DFT results

| Compound | Space group | System | Functional | Result |
|---|---|---|---|---|
| film of HgF2(110) [Fm-3m] on CuGaSe2(110) [I-42d] | - | - | r²SCAN+rVV10 | separation work 1.44 J m-2; minimum interfacial distance 1.83 Å |
| Na2MoBr6 | R-3, rhombohedral | -4.5% axial strain in the [11-20] direction | r²SCAN+rVV10 | lowest zone-centre optic mode frequency (negative when imaginary) 31.01 cm-1 |